r²SCAN+rVV10 predicts that hexagonal Mg(0001) on a cubic NdHg(110) substrate has a work of interfacial separation of 1.45 J/m^2, a minimum distance across the interface d_min of 2.82 Å and a Φ(Mg) − Φ(NdHg) of 0.369 eV. r²SCAN+rVV10 predicts that cubic InAs(110) on a cubic BAs(110) substrate has a work of interfacial separation of 1.25 J/m^2, a minimum distance across the interface d_min of 2.07 Å and an interfacial dipole energy of -0.931 eV. r²SCAN+rVV10 predicts that orthorhombic BaPd(010) on a cubic Mo3Ga(100) substrate has a work of interfacial separation of 1.61 J/m^2, a minimum distance across the interface d_min of 2.72 Å and a Φ(BaPd) − Φ(Mo3Ga) of -2.03 eV. r²SCAN+rVV10 predicts that hexagonal Zn(0001) on a tetragonal BaZrN2(001) substrate (remark: this method failed a lab check: work of separation) has a work of interfacial separation of 1.00 J/m^2. r²SCAN+rVV10 gives cubic ZnSe(110) on a monoclinic Ba3As14(010) substrate a work of interfacial separation of 0.189 J/m^2, a minimum distance across the interface d_min of 2.40 Å and an interfacial dipole energy of -0.199 eV. r²SCAN+rVV10 predicts that orthorhombic Sr3SiO(010) on an orthorhombic ZrO2(100) substrate has a work of interfacial separation of 1.63 J/m^2, a minimum distance across the interface d_min of 1.93 Å and an interfacial dipole energy of -1.19 eV. r²SCAN+rVV10 gives the Pb(111)/PtCoO2(01−12) interface (remark: this method failed its lab check) a work of separation (WoS) of 1.30 J/m^2, an effective work of adhesion min(W_sep, 2γ_metal) of 0.93 J/m^2 and an equilibrium wetting angle θeq of 0 deg. r²SCAN+rVV10 predicts that tetragonal ZrGeO4(112) on a cubic HfO2(111) substrate has a work of interfacial separation of 2.89 J/m^2, a minimum distance across the interface d_min of 1.79 Å and an interfacial dipole energy of 0.410 eV.